Computed values

- Hf$_{24}$PbSi$_{7}$O$_{64}$ (#111): r2SCAN volume of the conventional unit cell 1023 Å³, number of formula units Z 1
- NbW (#65): r2SCAN volume of the conventional unit cell 67.18 Å³, number of atoms in the cell 4
- Al$_{2}$AgRuTi$_{2}$ (#187): r2SCAN volume of the conventional unit cell (Z = 1) 92.69 Å³, volume per atom 15.45 Å³
- Zr3IrRh2Zn3 (P-62m): r²SCAN+rVV10 volume of the conventional unit cell 149.0 Å³, number of formula units Z 1
- Al$_{2}$AuAg$_{7}$Sb (#8): PBEsol volume of the conventional unit cell 376.4 Å³, number of formula units Z 2
- Al$_{5}$AsSb$_{4}$ (#119): PET-MAD-S 1.6 (machine-learned potential) volume of the conventional unit cell 563.0 Å³, number of formula units Z 2, volume per atom 28.15 Å³
- Mg$_{4}$B$_{6}$O$_{13}$ (#217): r2SCAN volume of the conventional unit cell (46 atoms) 418.6 Å³
- Ca3Al2Si2 (Immm): r2SCAN volume of the conventional unit cell 343.3 Å³, number of atoms in the cell 14